Simulation summary

4H hexagonal perovskite BaCrO3 / r2SCAN+U / cell volume per atom: 12.8 Å³/atom